First-principles data

Within r2SCAN with spin-orbit coupling, In4Bi3As (P-43m) is found to have a signed inversion gap at the r2SCAN level (positive if normal, negative if inverted) of -1.75 eV.